According to PBEsol+DMFT, Co3Fe (P-6m2) has an electronic specific heat coefficient C_el/T of 48.92 mJ/(mol K²).
At the PBEsol+DMFT level, ZnPd2CoSc4 (R-3m) shows an electronic specific heat coefficient C_el/T of 12.360 mJ/(mol K²).
According to r2SCAN, harmonic, at constant volume, ScHfSb (P4/nmm) has a constant-volume heat capacity at 298 K (r2SCAN, harmonic approximation) of 71.7 J/(mol K).
At the r²SCAN level, ordered Sn0.5Ge0.5O2 (I4_1md) shows a vib. entropy (50 K) of 1.8 J/(mol K), a vib. entropy (100 K) of 9.3 J/(mol K), a vib. entropy (200 K) of 29.4 J/(mol K), a vib. entropy (298 K) of 48.3 J/(mol K), a vib. entropy (600 K) of 91.2 J/(mol K) and a vib. entropy (1000 K) of 127.2 J/(mol K).